DFT results

alpha-TeO2 (P41212), at 600 K; DFT-r2SCAN; cubic force at classical thermal amplitudes (% of harmonic) 22; percent of heat-carrying phonon scattering due to four-phonon processes 14; coherences' conductivity κ$_C$ as a percentage of total lattice thermal conductivity 28
low-temperature Mg$_2$NiH$_4$, absolute temperature 300 K; DFT-r2SCAN; cubic force at classical thermal amplitudes (% of harmonic) 24; coherences' conductivity κ$_C$ as a percentage of total lattice thermal conductivity 16
Gd$_2$Ge$_2$O$_7$ (P4$_1$2$_1$2, no. 92), absolute temperature 600 K; DFT-r2SCAN; cubic force at classical thermal amplitudes (% of harmonic) 21; percent of heat-carrying phonon scattering due to four-phonon processes 18; coherences' conductivity κ$_C$ as a percentage of total lattice thermal conductivity 34
AlPSe$_4$ (I222, no. 23), absolute temperature 300 K; r2SCAN+rVV10; cubic force at classical thermal amplitudes (% of harmonic) 16; percent of heat-carrying phonon scattering due to four-phonon processes 19; coherences' conductivity κ$_C$ as a percentage of total lattice thermal conductivity 4
CaY$_2$Se$_4$ (Imma, no. 74), absolute temperature 300 K; r2SCAN+rVV10; cubic force at classical thermal amplitudes (% of harmonic) 19; percent of heat-carrying phonon scattering due to four-phonon processes 6; coherences' conductivity κ$_C$ as a percentage of total lattice thermal conductivity 4
Cr$_2$Te$_2$BrCl (Pmm2, no. 25), absolute temperature 300 K; r2SCAN+rVV10; cubic force at classical thermal amplitudes (% of harmonic) 19; percent of heat-carrying phonon scattering due to four-phonon processes 9; coherences' conductivity κ$_C$ as a percentage of total lattice thermal conductivity 1
Cs$_2$S$_3$ (Cmc2$_1$, no. 36), absolute temperature 300 K; r2SCAN+rVV10; cubic force at classical thermal amplitudes (% of harmonic) 27; percent of heat-carrying phonon scattering due to four-phonon processes 15; coherences' conductivity κ$_C$ as a percentage of total lattice thermal conductivity 13
Ba$_2$GeO$_4$ (Pnma, no. 62), absolute temperature 600 K; DFT-r2SCAN; cubic force at classical thermal amplitudes (% of harmonic) 25; percent of heat-carrying phonon scattering due to four-phonon processes 14; coherences' conductivity κ$_C$ as a percentage of total lattice thermal conductivity 36
In$_2$SnO$_5$ (Cmcm, no. 63), absolute temperature 300 K; DFT-r2SCAN; cubic force at classical thermal amplitudes (% of harmonic) 15; percent of heat-carrying phonon scattering due to four-phonon processes 10; coherences' conductivity κ$_C$ as a percentage of total lattice thermal conductivity 5
Sr$_3$CdIrO$_6$ (R-3c, no. 167), absolute temperature 600 K; DFT-r2SCAN; cubic force at classical thermal amplitudes (% of harmonic) 22; percent of heat-carrying phonon scattering due to four-phonon processes 9; coherences' conductivity κ$_C$ as a percentage of total lattice thermal conductivity 23
ThSi2-type YSi$_2$, absolute temperature 300 K; DFT-r2SCAN; cubic force at classical thermal amplitudes (% of harmonic) 22; percent of heat-carrying phonon scattering due to four-phonon processes 4; coherences' conductivity κ$_C$ as a percentage of total lattice thermal conductivity 6
Mg$_2$CrV$_3$O$_8$ (R-3, no. 148), absolute temperature 600 K; r2SCAN+U; cubic force at classical thermal amplitudes (% of harmonic) 22; percent of heat-carrying phonon scattering due to four-phonon processes 5; coherences' conductivity κ$_C$ as a percentage of total lattice thermal conductivity 5
L12 NbRh$_3$, absolute temperature 600 K; DFT-r2SCAN; cubic force at classical thermal amplitudes (% of harmonic) 19; percent of heat-carrying phonon scattering due to four-phonon processes 36; coherences' conductivity κ$_C$ as a percentage of total lattice thermal conductivity 1
HfNb$_3$O$_6$ (R-3, no. 148), absolute temperature 300 K; DFT-r2SCAN; cubic force at classical thermal amplitudes (% of harmonic) 12; percent of heat-carrying phonon scattering due to four-phonon processes 2; coherences' conductivity κ$_C$ as a percentage of total lattice thermal conductivity 2
AlSnO$_3$ (P-31m, no. 162), absolute temperature 600 K; DFT-r2SCAN; cubic force at classical thermal amplitudes (% of harmonic) 20; percent of heat-carrying phonon scattering due to four-phonon processes 6; coherences' conductivity κ$_C$ as a percentage of total lattice thermal conductivity 4
PtCrSbO$_6$ (P4$_2$nm, no. 102), absolute temperature 600 K; r2SCAN+U; cubic force at classical thermal amplitudes (% of harmonic) 18; percent of heat-carrying phonon scattering due to four-phonon processes 13; coherences' conductivity κ$_C$ as a percentage of total lattice thermal conductivity 3